Computed values

In3Ni [P63/mmc] by DFT (LDA) => volume of the unit cell 176.8 Å³, number of atoms in the cell 8
indium digermanate [P21/c] by DFT-r2SCAN => unit cell volume (22 atoms) 282.5 Å³
delafossite CoO2Pd [R-3m] by CHGNet 0.3.0 (machine-learned potential) => cell volume (hexagonal axes, Z = 3) 129.2 Å³, volume per atom 10.77 Å³
HgMgS2 [I-42d] by DFT-HSE06 => cell volume (16 atoms) 387.8 Å³, volume per atom 24.24 Å³